Fe3W4N8 (C2/m) by DFT-r2SCAN => volume of the unit cell (Z = 2) 306.9 Å³
AgPd4O5 (P4_2/m, No. 84) by DFT-r2SCAN => volume of the unit cell 259.0 Å³, number of formula units Z 2
HfSi2O6 (C222, No. 21) by DFT-PBEsol => volume of the unit cell (18 atoms) 306.2 Å³
CrB-type NbB by DFT-r2SCAN => volume of the unit cell 91.27 Å³, number of formula units Z 4, volume per atom 11.41 Å³
Na7AgPd4Te7Se (Cm) by r2SCAN+rVV10 => volume of the unit cell 1021 Å³, number of formula units Z 2, volume per atom 25.52 Å³
Ca15GeSe6S10 (Im-3m) by r2SCAN+rVV10 => volume of the unit cell 1519 Å³, number of formula units Z 2, volume per atom 23.74 Å³
Ag2CrBr6 (R-3, No. 148) by rev-vdW-DF2 => volume of the unit cell (hexagonal axes) 706.5 Å³, number of formula units Z 3, volume per atom 26.17 Å³
Sn2Pt2S7Se (Cm, No. 8) by PET-OMat-S+D3(BJ) (machine-learned potential) => volume of the unit cell (24 atoms) 501.1 Å³
MgCd2Ge3P6 (I-42d, No. 122) by DFT-HSE06 => volume of the unit cell (48 atoms) 1071 Å³, volume per atom 22.32 Å³
Ba2Ir9Al9 (P4/nmm) by r2SCAN+rVV10 => volume of the unit cell (Z = 4) 1442 Å³
alpha-LiBi by DFT-PBEsol => volume of the unit cell 46.19 Å³, number of formula units Z 1, volume per atom 23.10 Å³
c-Zr3N4 (I-43d, No. 220) by DFT-PBEsol => volume of the unit cell (28 atoms) 301.1 Å³
SiGeN4 (P21/c) by DFT-HSE06 => volume of the unit cell 93.29 Å³, number of formula units Z 2
C14 HfMn2 (P63/mmc) by PBE+D3 => volume of the unit cell (Z = 4) 165.1 Å³
FeTi2O6 (P-42_1m, No. 113) by r2SCAN+U => volume of the unit cell (Z = 2) 186.1 Å³
NbVO5 (Cm, No. 8) by PET-MAD-S 1.6 (machine-learned potential) => volume of the unit cell (14 atoms) 184.0 Å³, volume per atom 13.15 Å³
Li2BeZnAs2 (I-42d, No. 122) by DFT-r2SCAN => volume of the unit cell 376.8 Å³, number of atoms in the cell 24, volume per atom 15.70 Å³
Rb2Au3Hg (Pmma, No. 51) by DFT-r2SCAN => volume of the unit cell 351.1 Å³, number of atoms in the cell 12
Lu7ZrFe8C8 (P-4m2, No. 115) by DFT-r2SCAN => volume of the unit cell (Z = 1) 351.6 Å³, volume per atom 14.65 Å³
AuBe5-type ZrNi5 by DFT-PBEsol => volume of the unit cell (24 atoms) 288.5 Å³, volume per atom 12.02 Å³
Cs4InGa3Se8 (Cc, No. 9) by DFT-r2SCAN => volume of the unit cell 2131 Å³, number of formula units Z 4
TiMoCo2Ge2 (P-42c, No. 112) by r2SCAN+rVV10 => volume of the unit cell 345.1 Å³, number of atoms in the cell 24, volume per atom 14.38 Å³
KTaCl6 (C2/m, No. 12) by r2SCAN+rVV10 => volume of the unit cell 921.0 Å³, number of formula units Z 4, volume per atom 28.78 Å³
InGaNAs (R3m) by MACE-MPA-0 (machine-learned potential) => volume of the unit cell (hexagonal axes, 24 atoms) 467.6 Å³